Simulation summary

Q: What does r2SCAN+U shifted to the HSE06 gap give for monoclinic Mg3Co3As4O16 (space group P21/c)?
A: The direct-transition absorption onset at α = 1 × 10⁴ cm⁻¹ is 4.25 eV, the computed onset–gap separation (E_onset − E_gap) is 0.21 eV, the direct-transition absorption onset at α = 10 × 10⁴ cm⁻¹ is 5.66 eV, the absorption coefficient at 589 nm from direct transitions is 0.00 per μm and the maximum theoretical PV efficiency for a 0.5-micrometer-thick absorber (direct absorption only) is 0.0 %.